crystal, space group, case, theory, remark, result
(0 1 2) CuSeF surface, P-1, -, r²SCAN, -, γ_surf 0.34 J/m2
Pb5STe4, R-3m, "(11-20) surface, 9.0 Å film", HSEsol, -, calculated band gap Eg 1.49 eV
Sb2(SO4)3, P2_1/c, "H at an interstitial site, in the growth that favours it most", r2SCAN with HSE06 band edges, further charges may be stable, defect formation energy at mid-gap 0.77 eV
ScMg3Pt12, P4/mmm, -, r²SCAN, -, shear elastic modulus 90.1 GPa; Young modulus 236 GPa; Poisson's coefficient ν 0.31; density 16.7 g/cm³; bulk modulus of elasticity 209 GPa; Ranganathan–Ostoja-Starzewski anisotropy index 0.43
Hf3NiPd3As4, Pm, -, r²SCAN, -, ρ × λ (worst axis) 408 ×10⁻¹⁶ Ω m²
(1 3 1) BaYCl5 surface, C2/c, -, r²SCAN, -, γ_surf 0.27 J/m2
C21H12F3NO3, P-1, -, r2SCAN+rVV10, -, ΔE_hull 278 meV/atom; crystal binding energy relative to isolated atoms 5.44 eV atom⁻¹; density 1.63 g/cm³
CdGeN2, I-42d, "(001) surface, ending in half a plane of N over CdGe, from the bulk band edges", r²SCAN, -, surface ionization potential 6.93 eV
Pm-3m Ti3AlC(110) on Pbcn MgTe2O5(001), -, -, r2SCAN+rVV10, -, shortest nearest-neighbor distance across the interface 1.85 Å; dipole potential step across the interface 0.27 eV
La6InSn, P4/mmm, -, r²SCAN, "metallic, and in good metals electrons carry most of the heat", ratio of bulk to shear moduli (K/G) 1.60; longitudinal wave speed cL 3.24 km s⁻¹; speed of sound (transverse waves) 1.89 km s⁻¹; mean acoustic wave velocity 2.10 km s⁻¹; Debye temperature θD 196 K; minimal lattice thermal conductivity (k_min) 0.38 W/mK
CoPd2Si6, P-3m1, -, HSE, -, average DOS within approximately ±0.2 eV of the Fermi level 0.144 states/eV per atom
MoV3S6Se2, C2/m, -, PET-MAD-S 1.6 (machine-learned potential), -, B0 71 GPa
PtZn contact to ZnO(0001), -, -, r2SCAN with HSE06 band edges, this method failed its lab check, electron injection barrier -0.51 eV; hole injection barrier 3.01 eV
MgTe2O5, Pbcn, native O interstitial, r2SCAN with HSE06 band edges, further charges may be stable, zero-phonon line energy E_ZPL for capture of an electron by the defect with charge -1 1.95 eV; reorganisation energy λ for electron capture by a centre of charge -1 0.68 eV; emission peak energy for radiative electron capture in charge state -1 1.28 eV; 300 K emission peak width (FWHM) for capture of a CBM electron by the -1 charge state 0.62 eV
MgAg5, Cmmm, -, r²SCAN, -, average volume of magnesium atoms by Bader partitioning 6.2 Å³; average volume of silver atoms by Bader partitioning 19.6 Å³
LaCu3Ti4O12, Im-3, -, HSE, -, max abs(m) in Cu atomic spheres 0.57 μB
Mo3S3I, R-3, -, r²SCAN, -, average Bader charge of Mo 0.98 e; average Bader charge of S -0.89 e; average Bader charge of I -0.29 e
Cd2TeO5, C2/c, -, r²SCAN, -, formation energy -1.25 eV atom⁻¹
Fr2LiCrCl6, P-3m1, -, r2SCAN+U+rVV10, -, average Bader charge of Fr 0.89 e; average Bader charge of Li 0.90 e; average Bader charge of Cr 1.66 e; average Bader charge of Cl -0.72 e
TaVFe2, P4/mmm, -, r²SCAN, -, formation energy -0.03 eV atom⁻¹
CaYAuZn, P4mm, -, r²SCAN, -, free-carrier plasma frequency 4.22 eV; square root of the mean-square Fermi velocity 5.29 ×10⁵ m/s; ρ·λ 15.4 ×10⁻¹⁶ Ω m²; lowest Drude plasma frequency 3.56 eV; highest plasma frequency ωp in any direction 4.51 eV; best-axis ρλ 13.9 ×10⁻¹⁶ Ω m²
Ti3Zn, Pm-3n, -, HISS, without LO-TO splitting, top zone-centre optical mode 368 1/cm
Sc2(SeO3)(SeO4)(TeO3), P2_1/c, "(0 0 1) facet, terminated by O over O, Se and Te, from the bulk band edges", HSE, -, surface ionization potential 8.51 eV
Sr2GaAlSe5, Cmc21, "Si on Al's site, in the growth that favours it most", r2SCAN+rVV10 with HSE06 band edges, -, defect formation energy at mid-gap 0.82 eV
TiNbGe2Si2, C2, -, MACE-MPA-0 (machine-learned potential), without LO-TO splitting, top zone-centre optical mode 352 1/cm
ordered HfTe0.25Se0.75, Cc, Cc order with 50% unlike pairs, r²SCAN, -, density 11.02 g/cm³; average nearest-neighbor distance ⟨dNN⟩ 2.718 Å; cell parameter a 10.21 Å; b-axis lattice constant 10.21 Å; unit-cell parameter c 6.744 Å; cell angle beta (conventional cell) 112.3 degrees
Hf2Rh3Ga, P-3m1, -, r²SCAN, -, 400–700 nm absorption cross section per volume of a sphere in water in the small-particle limit 11 μm²/μm³; 700–1350 nm absorption cross section per volume of a sphere in water in the small-particle limit 8.9 μm²/μm³
Sc5Ru6Sb, Immm, -, r²SCAN, -, calculated band gap Eg 0.00 eV
melt-quenched amorphous Ga25.6In14.4O60, -, -, r2SCAN+rVV10, a learned potential made the glass, density 5.87 g/cm³
SnS, Cmc2_1, electron carriers, r2SCAN + spin-orbit coupling, -, Seebeck coefficient α for a doping density of 1e+18/cm³ at 600 K -486 uV/K; Seebeck coefficient α for a doping density of 1e+19/cm³ at 600 K -293 uV/K; Seebeck coefficient α for a doping density of 1e+20/cm³ at 600 K -146 uV/K; Seebeck coefficient α for a doping density of 1e+21/cm³ at 600 K -80 uV/K
Ba2LaAs2I, P-3m1, -, HSE, -, calculated direct band gap 1.40 eV; density 5.14 g/cm³; signed distance to the hull of all other phases (positive above) 36 meV/atom
HfZr3C2As2, P3m1, -, r²SCAN, -, formation energy -1.17 eV atom⁻¹